DFT results

| Crystal | Symmetry | Case | Theory | Result |
|---|---|---|---|---|
| PrMn4Al8 | No. 139 | - | r²SCAN | zz component of the Mn electric-field-gradient tensor in its principal axis system -3.17 ×10²¹ V/m²; EFG asymmetry (Mn) 0.56; magnitude of CQ(Mn) 25.3 MHz; highest-frequency Mn NQR line 7.19 MHz |
| Cu2GeO3 | No. 9 | - | r²SCAN | G 23.6 GPa; Young modulus 64.6 GPa; lateral contraction ratio ν 0.37; volumetric mass density 5.52 g/cc; incompressibility K 72.8 GPa; universal anisotropy index (5G_V/GR + KV/KR − 6) 2.1 |
| Sr3B6O11F2 | No. 4 | missing Sr atom (V_Sr), 2a (0.44, 0.64, 0.47) | DD-RSH-CAM | (2+/+) level relative to the valence band maximum 0.96 eV; (2+/+) level's depth below the conduction band minimum 8.86 eV; (-/2-) level relative to the valence band maximum 3.14 eV; (-/2-) level's depth below the conduction band minimum 6.69 eV |
| Ag2MgCl5 | C2/m | - | r2SCAN+rVV10 | R at λ = 450 nm 6 %; R at λ = 550 nm 11 %; R at λ = 633 nm 13 %; R at λ = 650 nm 15 % |
| K4BaV2S8 | Ibam | - | r2SCAN+rVV10 | linear pressure coefficient of Eg -61.4 meV/GPa; theoretical bandgap volume deformation potential αV 1.55 eV; theoretical volume deformation potential of the minimum direct band gap 1.49 eV; incompressibility K 25.3 GPa |
| K3Zn2PtO6 | No. 12 | - | r²SCAN | atomic volume 12.8 Å^3/atom |
| Ba2MgS3 | No. 71 | - | PBEsol | softest optical mode frequency at q = 0 (negative if unstable) -147.8 cm⁻¹; direction-averaged optical dielectric constant 5.471; polarization-averaged long-wavelength refractive index 2.339 |
| Th2CoSi2 | No. 12 | - | r²SCAN | 3p-projected electron count per Si site in the occupied bands 2.8; Si 3p-band center vs. EF (occupied states) -2.71 eV |